## Y16CuGa15O48 (P-1)
r2SCANh results
mean atomic volume: 11 Å^3/atom